DFT results

compound  symmetry  case  functional  remark  result
cubic CeO2(111)/trigonal CaI2(0001) interface  -  -  r2SCAN+rVV10  -  interface separation energy 0.231 J m⁻²; shortest film–substrate distance 3.37 Å; interface dipole potential 0.123 eV
ZrMo2O8  Pmn21  O 1s core level, reference: IrO2, in space group 136  DFT-r2SCAN  -  E_B measured from E_VBM 528.01 eV; core-level shift (CLS) -1.99 eV; initial-state contribution to the core-level shift -3.48 eV; final-state contribution to the CLS 1.49 eV
Cu2ZnSiTeSe3  #1  -  DFT-r2SCAN  -  calculated density 5.42 g/cm³; energy relative to competing phases 22 meV/atom; cohesive energy per atom 3.39 eV atom⁻¹
LaBi3Ge3Se9S3  #161  -  DFT-r2SCAN  -  BTE-calculated LTC along the a axis at room temperature using r2SCAN 0.39 W/m-K; lattice contribution to the thermal conductivity along b at room temperature (Boltzmann transport, r2SCAN meta-GGA) 0.39 W/m-K; κ_ph ∥ c (300 K, BTE, r2SCAN) 0.40 W/m-K; phonon mean free path at 50% cumulative lattice thermal conductivity at room temperature (BTE, r2SCAN) 28.2 nm; isotropic average of the lattice thermal conductivity tensor at room temperature without isotopic disorder (phonon Boltzmann equation, r2SCAN meta-GGA) 0.40 W/m-K; 4-phonon to total scattering rate ratio for heat-carrying modes (phonon BTE, r2SCAN, 300 K) 12.2 %
CdHgZn2S4  #6  cell parameters taken from CdHgZn2Se4  Stillinger-Weber (force field)  -  Hill shear modulus 32.18 GPa; Young's modulus (Voigt–Reuss–Hill average) 80.29 GPa; ν_VRH 0.247; longitudinal sound velocity v_l (polycrystalline) 4.512 km/s; speed of sound (shear waves, polycrystal) 2.614 km/s; θ_D^el 294.6 K
RbZn(HSeO3)2Cl  #13  vacant Cl site, Δμ at the growth limit of lowest defect ΔH_f  r2SCAN with HSE06 band edges  -  formation energy for E_F in the middle of the band gap 1.62 eV
NaLi4F5  Immm  -  DFT-r2SCAN  -  V/N 9.0 Å3/atom
Ba2Pd2Au  #64  -  DFT-PBEsol  -  shear modulus 18 GPa; modulus of elasticity in tension 48 GPa
Li4CdGa2  #166  -  DFT-r2SCAN  -  ΔE_f -0.29 eV atom⁻¹
Sr2PtIrO6  C2/m  (100) surface, ending in Sr over O  DFT-r2SCAN  -  atom-projected moment m of the O atoms closest to the surface 0.42 μ_B; atom-projected moment m of the Ir atoms closest to the surface 0.95 μ_B
titanium nitride (TiN)  -  Li substituting for Ti, substituted fraction x = 1/16  DFT-PBEsol  -  density of states within about 0.4 eV of the Fermi energy 0.386 states/eV per atom
rock-salt vanadium carbide  -  strained +3.38% in shear between [110] and [001]  DFT-PBEsol  without LO-TO splitting  highest-frequency Γ mode without LO–TO splitting 573 cm⁻¹